Calculated properties

At the r2SCAN+rVV10 level, a two-dimensional crystal of In2PbF4 [I4/mmm] (N = 2 layers) shows an energy of cleavage of 0.47 J/m2.

According to r2SCAN+rVV10 with HSE06 band edges, Fm-3m Al(111) on R-3m RbLaS2(0001) (remark: this method failed a lab check: a barrier's change between two metals on one substrate) has an n-type Schottky barrier of 3.07 eV and a p-type Schottky barrier of 0.359 eV.

At the r2SCAN level, CaRh2IrGa4 [R-3m] shows a 3d-projected local density of states at the Fermi level per eV per calcium atom of 0.57, a 4d-projected local density of states at the Fermi level per eV per rhodium atom of 0.58, a 5d-projected local density of states at the Fermi level per eV per iridium atom of 0.30, a 4s-projected local density of states at the Fermi level per eV per gallium atom of 0.041 and a 4p-projected local density of states at the Fermi level per eV per gallium atom of 0.24.

At the r2SCAN level, Ce3Pt5Si [Imma] shows an unsigned on-site spin magnetic moment (Ce, w/ SOC) of 0.72 μB and a net spin moment with SOC of 2.26 μB per formula unit.

According to r2SCAN+rVV10, a Nb2CS2 contact to 1L HfSe2 has an unrelaxed work of separation W_sep of 0.277 J/m2, a height of the monolayer above the substrate surface of 3.32 angstrom, a contact work function of 5.79 eV and a sheet-induced vacuum level shift of -0.118 eV.

According to HSE06, CeBiNSe2 [P4/nmm] has a calculated Eg (direct) of 1.01 eV, a calculated energy gap including spin-orbit interaction of 0.36 eV and a calculated Eg^dir (with SOC) of 0.36 eV.

At the WC level, MgBe3Se4 [P-43m] shows an atomic volume of 19.2 Å^3/atom.

At the r2SCAN level, Pr2Co14Al3 [R-3m] shows an atomic volume of 13.5 Å^3/atom.

According to r2SCAN+rVV10, Ba2HfS4 [I4/mmm] has a mean atoms-in-molecules (AIM) charge on Ba of 1.52 e, a mean atoms-in-molecules (AIM) charge on Hf of 2.24 e and a mean atoms-in-molecules (AIM) charge on S of -1.32 e.

According to r2SCAN shifted to the HSE06 gap, PtVO4 [I4_1md] has a refractive index perpendicular to the c axis at 589 nm of 3.19 and a c-axis refractive index at 589 nm of 3.35.

At the r2SCAN level, CuInAl4Se8 [C2] shows an rms displacement u_rms of Cu along [100] at T = 298 K of 0.140 angstrom, an rms displacement of Cu along the b axis at 298 K of 0.139 angstrom, an rms displacement of Cu along c at 298 K of 0.135 angstrom, an rms displacement u_rms of In along [100] at T = 298 K of 0.105 angstrom, an rms displacement of In along the b axis at 298 K of 0.116 angstrom and an rms displacement of In along c at 298 K of 0.105 angstrom.

At the HSE06 level, a disordered solid solution of GaP0.511Sb0.489 [F-43m] shows a calculated energy band gap of 1.34 eV.

At the r2SCAN level, potassium fluoroboratoberyllate (KBe2(BO3)F2) [R32] (remark: without LO-TO splitting) shows a top zone-centre optical mode of 1312 cm-1.

According to r2SCAN, CuTiF6 [P-1] has an electron effective mass along the a axis of 5.9 m₀ and an electron m* (∥ c) of 26 m₀.

At the mBEEF level, AuBiTe [C2/c] (+2.4% biaxial strain parallel to (001), zero out-of-plane strain) shows a calculated energy band gap of 0.31 eV.

At the r2SCAN+rVV10 level, Pm-3m ScPt(110)/P2_1/c La2Si2O7(011) shows a shortest film–substrate distance of 2.11 angstrom and a dipole-induced potential shift at the interface of 3.25 eV.

At the r2SCAN level, Si [C2/m] shows an elastic constant C46 of -6.4 GPa.

According to r2SCAN, lanthanum silver oxysulfide (LaAgOS) [P4/nmm] has an average on-site IFC (Ag) of 47 N/m, an average on-site IFC (La) of 177 N/m, an average on-site IFC (O) of 139 N/m and an average on-site IFC (S) of 75 N/m.

At the r2SCAN with HSE06 band edges level, substitutional F on the O site in AgZnVO4 [I-4] shows an E(+1/0) - E_VBM of 2.58 eV and an acceptor ionization energy (0/-1) of 3.57 eV.

At the r2SCAN level, TiVWIr [F-43m] shows an interband contribution to ε2 at 3 eV of 24 and an interband contribution to ε2 at 5 eV of 17.

According to r2SCAN, TiMnCo2Pt2Al2 [P-4m2] has a real part of the dielectric function at 633 nm of 19 and an imaginary part of the dielectric function at 633 nm of 20.

According to r2SCAN, Ag5GaAl2 [Pbam] has an average volume of silver atoms by Bader partitioning of 18.4 Å^3, an average volume of gallium atoms by Bader partitioning of 16.4 Å^3 and an average volume of aluminum atoms by Bader partitioning of 11.9 Å^3.

According to r2SCAN with spin–orbit coupling, double perovskite Ca2TiSiO6 has a conduction-band spin-splitting coefficient α of 0.00 eV Å.

According to AM05, NbPd2P2 [P-3m1] has a density of states within about 0.2 eV of the Fermi energy of 0.540 states/eV per atom.